SrP6N12H4 (Fmm2) | r²SCAN | E(VB) − E(VB−1): 0.01 eV
Ag2Au2Bi (C2/m) | r²SCAN | ε2^inter(0.5 eV): 72 | ε2^inter(0.75 eV): 63 | ε2^inter(1 eV): 48 | ε2^inter(1.25 eV): 36 | ε2^inter(1.5 eV): 33 | ε2^inter(2 eV): 22
YCoGe2 (Immm) | r²SCAN | σ_abs/V for a small spherical nanoparticle in water at λ = 400–700 nm: 12 μm²/μm³ | σ_abs/V for a small spherical nanoparticle in water at λ = 700–1350 nm: 6.3 μm²/μm³
Ca2La3GeAs2N(100) surface (Cmcm) | r²SCAN | work function φ: 3.77 eV